| compound | space group | system | theory | remark | result |
|---|---|---|---|---|---|
| trigonal TiSi₄C₅ | No. 156 | - | SevenNet-0 (machine-learned potential) | - | min. optical phonon freq. at Γ (imag. as negative) 96.74 cm-1 |
| monoclinic Pd₂InF₈ | No. 12 | +1% uniaxial deformation along [010], cell otherwise fixed | r²SCAN | - | min. optical phonon freq. at Γ (imag. as negative) 69.28 cm-1 |
| rhombohedral Ag₅Sn | No. 155 | - | GGA-PBEsol | - | min. optical phonon freq. at Γ (imag. as negative) 69.88 cm-1 |
| TiMnIrSn | F-43m | - | MACE-MPA-0 (machine-learned potential) | - | min. optical phonon freq. at Γ (imag. as negative) 148.9 cm-1 |
| trigonal InGa₂N₃ | No. 156 | - | r²SCAN | - | min. optical phonon freq. at Γ (imag. as negative) 56.03 cm-1 |
| tetragonal YRh₂Sn | No. 139 | +4.5% [110]/[001] shear strain | GGA-PBEsol | - | min. optical phonon freq. at Γ (imag. as negative) 116.2 cm-1 |
| NiAs-type PdTe | - | -2.25% uniaxial strain parallel to [0001] | AM05 | - | min. optical phonon freq. at Γ (imag. as negative) 67.72 cm-1 |
| monoclinic Sr₂HgO₂Cl₂ | No. 12 | +1% isotropic strain within the (001) plane | r²SCAN | - | min. optical phonon freq. at Γ (imag. as negative) 41.98 cm-1; ε∞ (isotropic average) 3.295; polarization-averaged long-wavelength refractive index 1.815 |
| beta1-Cu3Al | Fm-3m | - | r²SCAN | - | min. optical phonon freq. at Γ (imag. as negative) 164.2 cm-1 |
| cubic ordered Ca₀.₂₅Ba₀.₇₅ | No. 225 | - | PET-OMAD-S (machine-learned potential) | - | min. optical phonon freq. at Γ (imag. as negative) 67.80 cm-1 |
| tetragonal SrPtSn₂Si | No. 107 | - | HSE06 | - | min. optical phonon freq. at Γ (imag. as negative) 86.46 cm-1 |
| tetragonal RbLiGa₂S₄ | No. 82 | +3% biaxial (100) strain at constant perpendicular cell length | HSE06 | - | min. optical phonon freq. at Γ (imag. as negative) -86.49 cm-1 |
| Au2Al2Se3Te | C2 | at 6 GPa | r²SCAN | - | min. optical phonon freq. at Γ (imag. as negative) 46.02 cm-1; ε∞ (isotropic average) 9.508; polarization-averaged long-wavelength refractive index 3.084 |
| trigonal Mo₃S₅Te | No. 157 | keeping the Hf₃S₅Te lattice | r2SCAN+rVV10 | doubtful: a control may not isolate what it is meant to, or may not be quite as described | min. optical phonon freq. at Γ (imag. as negative) -229.4 cm-1 |
| cubic Ag₇Sn | No. 225 | - | HSE06 | - | min. optical phonon freq. at Γ (imag. as negative) 65.15 cm-1 |
| Zn2PbO4 | Fd-3m | - | MACE-MPA-0 (machine-learned potential) | - | min. optical phonon freq. at Γ (imag. as negative) 94.64 cm-1 |